Simulation summary

Q: What does r2SCAN+rVV10 give for the (31-1) surface of Ba2Cu2HfSe5 (C2/m) (ending in Cu over Ba, from the bulk band edges)?
A: The surface ionization energy is 3.77 eV.

Task: estimate the r2SCAN result for the (001) surface of Ca4TiN4 (P-1) (ending in Ca over CaN, from the bulk band edges).
Answer: surface ionization energy 2.29 eV

Q: What does HSE06 give for the (110) surface of orthorhombic CaCu₂O₃ (calcium copper oxide) (Pmmn) (a half-occupied layer of O termination above Cu, O and Ca, from the bulk band edges)?
A: The surface ionization energy is 6.47 eV.

Task: estimate the r2SCAN+U result for the (010) surface of monoclinic ZnNi₄O₅ (zinc nickel oxide) (C2/m) (ZnNi₄O₅ termination above ZnNi₄O₅, from the bulk band edges).
Answer: surface ionization energy 5.51 eV

Task: estimate the HSE06 result for the (021) surface of monoclinic Cu₂SiTe₃ (Cc) (a half-occupied layer of Te termination above Cu, Te and Cu, from the bulk band edges).
Answer: surface ionization energy 5.23 eV

Q: What does r2SCAN+rVV10 give for the (0001) surface of hexagonal ordered W₀.₇₅Mo₀.₂₅Se₂ (P6̄m2) (Se termination above W, Se, Se and Mo, from the bulk band edges)?
A: The surface ionization energy is 5.05 eV.

Q: What does r2SCAN give for the (201̄) surface of monoclinic Zn₃Mn₃O₈ (zinc manganese oxide) (C2/m) (Zn termination above Zn and O, from the bulk band edges)?
A: The surface ionization energy is 4.84 eV.

Task: estimate the r2SCAN+rVV10 result for the (110) surface of cubic cadmium polonide (F4̄3m).
Answer: surface ionization energy 5.05 eV